First-principles data

Ag5FBr4 (space group I4/mmm) by PET-MAD-S 1.6+D3(BJ) (machine-learned potential) → volume of the conventional unit cell 464.5 Å³, number of atoms in the cell 20
indium gallium phosphide InGa2P3 (space group P3m1) by MACE-MPA-0+D3(BJ) (machine-learned potential) → unit cell volume (Z = 2) 266.3 Å³, volume per atom 22.20 Å³
AuCl3 (space group P21/c) by r2SCAN+D3(BJ) → unit-cell volume 414.9 Å³, number of atoms in the cell 16, volume per atom 25.93 Å³
Si2(CN2)N2 (space group P2_1) by r2SCAN+rVV10 → cell volume V 177.9 Å³, number of atoms in the cell 14, volume per atom 12.71 Å³
vanadium titanium rhenium sulfide V2TiReS8 (space group Pmm2) by rVV10 → cell volume (Z = 1) 218.8 Å³
LaNi3Cu2 (space group P6/mmm) by optB88-vdW → conventional cell volume 90.46 Å³, number of atoms in the cell 6
Ti-W compound Ti2W (space group I4/mmm) by r2SCAN → unit cell volume 99.84 Å³, number of atoms in the cell 6, volume per atom 16.64 Å³
Fe-Co compound Fe4Co5 (space group I4/mmm) by PBEsol → conventional cell volume (Z = 2) 196.5 Å³
barium hafnium zirconium telluride Ba2HfZrTe6 (space group P-3m1) by PET-OMat-S (machine-learned potential) → unit cell volume 350.3 Å³, number of atoms in the cell 10
hafnium zirconium zinc phosphide Hf2ZrZnP (space group Cmc2_1) by PBEsol → unit cell volume 374.7 Å³, number of atoms in the cell 20, volume per atom 18.73 Å³
magnesium plumbide (space group Fm-3m) by PBEsol → cell volume V (Z = 4) 318.2 Å³, volume per atom 26.52 Å³
LiSrPdP2 (space group I-4m2) by r2SCAN → volume of the conventional unit cell (10 atoms) 175.6 Å³, volume per atom 17.56 Å³
strontium chromium molybdenum oxide Sr2CrMoO6 (space group P2_1/c) by r2SCAN+U → unit cell volume (20 atoms) 241.2 Å³
holmium zirconium antimonide HoZrSb (space group I4/mmm) by r2SCAN+rVV10 → unit cell volume 296.5 Å³, number of atoms in the cell 12, volume per atom 24.71 Å³
CsCl-type thallium(I) iodide (space group Pm-3m) by MS2 → unit cell volume (2 atoms) 73.80 Å³
Sr2Cu3O4Br2 (space group I4/mmm) by r2SCAN+rVV10 → cell volume V 394.9 Å³, number of formula units Z 2
Pt5Ni4Co (space group P4/mmm) by PET-OMat-S (machine-learned potential) → volume of the unit cell (10 atoms) 133.5 Å³
Zr-Al compound Zr4Al (space group I4/m) by r2SCAN-L → volume of the conventional unit cell 216.5 Å³, number of atoms in the cell 10
Mg-Cu-Ga compound MgCu2Ga (space group P4/mmm) by r2SCAN → volume of the unit cell (Z = 1) 55.81 Å³
nickel cobalt molybdenum oxide Ni2CoMoO6 (space group Pna2_1) by r2SCAN+U → unit cell volume 432.0 Å³, number of formula units Z 4
tantalum phosphide (space group Fm-3m) by HSE06 → volume of the unit cell 126.3 Å³, number of formula units Z 4
tin(IV) sulfide (space group Pbcn) by r2SCAN → unit-cell volume (Z = 4) 269.4 Å³
hafnium tantalum tungsten boride HfTaWB2 (space group Amm2) by r2SCAN → unit cell volume (10 atoms) 127.7 Å³
Hf5N5SO (space group Cm) by SevenNet-l3i5 (machine-learned potential) → volume of the unit cell 315.6 Å³, number of formula units Z 2, volume per atom 13.15 Å³
SnSi7 (space group Cm) by GFN1-xTB (tight binding) → cell volume V 368.1 Å³, number of formula units Z 2
gold (space group Fm-3m) by r2SCAN+SOC → cell volume (4 atoms) 69.47 Å³, volume per atom 17.37 Å³
LaB2C4 (space group Cmcm) by r2SCAN → unit cell volume (Z = 4) 340.2 Å³
Cs2Pu(PO4)2 (space group P-3m1) by r2SCAN → cell volume 264.2 Å³, number of atoms in the cell 13
magnesium cobalt platinum carbide Mg2Co3Pt3C2 (space group P-4m2) by PBEsol → cell volume 124.6 Å³, number of atoms in the cell 10
zinc-blende aluminum nitride by LAK → unit-cell volume 84.08 Å³, number of formula units Z 4, volume per atom 10.51 Å³
TiMo2Sn (space group I4/mmm) by r2SCAN → unit cell volume 135.5 Å³, number of formula units Z 2, volume per atom 16.94 Å³
magnesium copper lead telluride MgCu2PbTe4 (space group I-42m) by PBEsol → unit cell volume (Z = 2) 481.6 Å³